Simulation summary

- a-Si:H (62 at.% Si and 38 at.% H, 1.868 g/cc): r2SCAN+rVV10 (remark: a learned potential made the glass) ion-clamped dielectric constant 8.78, εs 10.1
- a-In26.4Ge9.1Zr2.3O62.3: r2SCAN+rVV10 (remark: a learned potential made the glass) ion-clamped dielectric constant 4.13, εs 14.9
- a-Zn18.5Si11.1W7.4O63: r2SCAN+rVV10 (remark: a learned potential made the glass) ion-clamped dielectric constant 3.11, εs 9.03
- amorphous Ba37Zr32La31 oxide: r2SCAN+rVV10 (remark: a learned potential made the glass) ion-clamped dielectric constant 3.95, εs 20.6
- a-As5Te4Se: r2SCAN+rVV10 (remark: a learned potential made the glass) ion-clamped dielectric constant 16.0, εs 25.2
- amorphous Si69Ti13B11Al7 oxide: r2SCAN+rVV10 (remark: a learned potential made the glass) ion-clamped dielectric constant 2.46, εs 5.20
- a-B25Si8Mg6.8O60.2: r2SCAN+rVV10 (remark: a learned potential made the glass) ion-clamped dielectric constant 2.27, εs 4.70
- amorphous As30Ge26Te44: r2SCAN+rVV10 (remark: a learned potential made the glass) ion-clamped dielectric constant 16.7, εs 26.7
- a-Sn20.8W5.7Ge5O68.6: r2SCAN+rVV10 (remark: a learned potential made the glass) ion-clamped dielectric constant 3.81, εs 11.9
- amorphous Zr50Hf30La20 oxide: r2SCAN+rVV10 (remark: a learned potential made the glass) ion-clamped dielectric constant 4.49, εs 25.1
- a-Si24.3Na13.4B2.8O59.5: r2SCAN+rVV10 (remark: a learned potential made the glass) ion-clamped dielectric constant 2.22, εs 5.72
- a-La10.8Hf9.7Al8.9Zr7.8O59N3.8: r2SCAN+rVV10 (remark: a learned potential made the glass) ion-clamped dielectric constant 4.16, εs 20.0
- a-SiAsSe (atomic ratio Si:As:Se = 45:25:30): r2SCAN+rVV10 (remark: a learned potential made the glass) ion-clamped dielectric constant 8.45, εs 10.4
- amorphous Si64La22Mg8K6 oxide: r2SCAN+rVV10 (remark: a learned potential made the glass) ion-clamped dielectric constant 2.76, εs 9.15